Crystal, Symmetry, System, Theory, Remark, Result
"cadmium germanium arsenide (101) [I-42d] deposited on magnesium silicon arsenide (101) [I-42d], coincidence cell 2", -, -, r²SCAN+rVV10, not checked against measurements, band offset VBM(film) − VBM(substrate) 0.56 eV; band offset CBM(film) − CBM(substrate) -0.76 eV
HfTiCu, No. 123, -, r2SCAN, -, "unscreened plasma energy of the conduction electrons 3.14 eV; minimum principal-axis bare plasma energy ħω_p,min 2.46 eV; energy of the lowest-lying plasmon 15.09 eV; solar-weighted absorptance of an optically thick sample 40 %; daylight transmittance of a 10 nm film 17 %; width of the hyperbolic frequency range 0.00 eV"
LaGdCuTiO6, No. 4, -, HSE06, -, total magnetic moment per atom 0.00 μB/atom
NaAgTcCl6, No. 163, -, r²SCAN shifted to the HSE06 gap, -, direct absorption onset at α = 1 μm⁻¹ 2.90 eV; calculated absorption threshold measured from the band-gap energy 0.13 eV; direct absorption onset at α = 10 μm⁻¹ 3.01 eV; direct contribution to the absorption coefficient at 589 nm 0.00 per μm; limiting efficiency of a 0.5-micrometre-thick solar cell based on the direct absorption spectrum 5.8 %
ZrFeSi, No. 129, -, r2SCAN, -, volume-normalised absorption cross-section of a small spherical particle in water over 400–700 nm 16 μm²/μm³; volume-normalised absorption cross-section of a small spherical particle in water over 700–1350 nm 5.1 μm²/μm³
PrAgPb, No. 186, "(10-12) surface, outermost layer a half layer of Ag, subsurface Pb", r2SCAN, -, E_vac − EF 3.83 eV
TbAu2Si2, No. 139, -, r2SCAN, -, ωp 5.03 eV; root-mean-square Fermi velocity 8.50 ×10⁵ m/s; product of electrical resistivity ρ and carrier mean free path λ 17.3 ×10⁻¹⁶ Ω m²; minimum unscreened plasma frequency 4.88 eV; maximum plasma frequency 5.10 eV; ρλ product along the best axis 15.9 ×10⁻¹⁶ Ω m²
TiSi2O6, No. 15, "(11-1) surface, outermost layer O, subsurface Si, from the bulk band edges", r2SCAN, -, surface EA 4.85 eV
zinc blende Ge0.5Si0.5, -, Fe at the Si position, r²SCAN with HSE06 band edges, further charges may be stable, zero-phonon line for hole capture in charge state -1 0.68 eV; Franck-Condon shift dFC for capture of a hole by a center of charge -1 0.10 eV; average phonon energy ⟨ħω⟩ for hole trapping at a defect of charge -1 28 meV; lower bound on the Huang–Rhys factor S for hole capture in charge state -1 3.5; classical hole capture barrier from the configuration coordinate diagram (initial charge -1) 0.89 eV; emission peak energy for radiative hole capture in charge state -1 0.58 eV
Ba2Pt3Ag8Cd6, No. 166, -, r2SCAN, -, ΔEf -0.28 eV per atom
YSc2N3, No. 164, calculated at 600 K, r2SCAN, -, percentage ratio of third-order to harmonic forces under classical thermal sampling 15; percent of heat-carrying phonon scattering due to four-phonon processes 11; percentage contribution of tunneling to thermal conductivity 8
Mn2O(BO3), No. 14, -, r²SCAN+U, -, ΔEf -2.31 eV per atom